According to r2SCAN+rVV10, Cs2CuH3 [P6_3/mmc, No. 194] has a unit cell volume of 283.7 Å³, a number of formula units Z of 2 and a volume per atom of 23.64 Å³.
At the r2SCAN+rVV10 level, GaS2 [Cc, No. 9] shows a volume of the unit cell of 569.0 Å³ and a number of atoms in the cell of 24.
According to PET-OMat-S (machine-learned potential), Co4NiRh [P3m1, No. 156] has a unit cell volume (Z = 1) of 69.35 Å³.
According to r2SCAN meta-GGA, AgTcO2F4 [P-421m] has a volume of the unit cell (16 atoms) of 241.8 Å³.
According to r2SCAN meta-GGA, BaGeSi [P2_13, No. 198] has a volume of the unit cell (12 atoms) of 320.2 Å³.
At the PET-OMat-S (machine-learned potential) level, Al2Cr5Ti [P-4m2, No. 115] shows a unit cell volume (8 atoms) of 102.9 Å³.
At the SCAN+rVV10 level, Ca2HgO3 [R-3m, No. 166] shows a cell volume V (hexagonal axes) of 284.3 Å³, a number of atoms in the cell of 18 and a volume per atom of 15.79 Å³.
At the r2SCAN+rVV10 level, K2TlPbBr6 [P21/c] shows a unit-cell volume (20 atoms) of 687.2 Å³.
According to r2SCAN meta-GGA, KTP-type AsCsO5Ti has a cell volume V (64 atoms) of 993.9 Å³.
At the PET-OMat-S+D3(BJ) (machine-learned potential) level, AlSe2 [P-1] shows a unit cell volume (Z = 2) of 149.5 Å³ and a volume per atom of 24.92 Å³.
At the r2SCAN meta-GGA level, Ag4O12Sn3Zn4 [R3m, No. 160] shows a volume of the conventional unit cell (hexagonal axes) of 945.3 Å³ and a number of formula units Z of 3.
According to DFT-LDA, CTi2 [R-3m, No. 166] has a unit cell volume (hexagonal axes) of 113.2 Å³, a number of formula units Z of 3 and a volume per atom of 12.58 Å³.
According to DFT (PBEsol), Mg2AgPd2Sn [C2/m] has a unit cell volume (Z = 2) of 201.7 Å³.
At the HSE12 level, AgSnGeSe4 [C2] shows a volume of the unit cell (Z = 2) of 422.6 Å³.
At the r2SCAN+U level, Cs2V5O13 [C2] shows a unit-cell volume (40 atoms) of 766.0 Å³.
According to HSE06 hybrid DFT, Pb [I4_1/amd, No. 141] has a volume of the unit cell of 127.7 Å³ and a number of atoms in the cell of 4.